Computed values

compound, space group, theory, result
Ti₂LaS₄I, "P4/mmm, No. 123", SevenNet-l3i5 (machine-learned potential), unit cell volume (Z = 1) 221.0 Å³
Ba₃K, "P6₃/mmc, No. 194", DFT (PBEsol), unit cell volume (8 atoms) 494.4 Å³
Cr₃Zn₃O₈, "C2/m, No. 12", HSEsol, unit cell volume (28 atoms) 282.8 Å³
NiCs₂O₃, "C2/m, No. 12", r2SCAN meta-GGA, unit cell volume (Z = 4) 589.7 Å³
Pt₂LuSi, "Pnma, No. 62", r2SCAN meta-GGA, unit cell volume (Z = 4) 269.3 Å³
Sn₂ZnMgO₆, "Cm, No. 8", rigid-ion Morse (force field), unit cell volume 239.9 Å³; number of formula units Z 2
Al₃CuY₃Si₂, "P6̄2m, No. 189", r2SCAN+SOC, unit cell volume (Z = 1) 172.4 Å³; volume per atom 19.15 Å³
Ta₃B₄, "Immm, No. 71", DFT (PBEsol), unit cell volume 142.7 Å³; number of formula units Z 2; volume per atom 10.20 Å³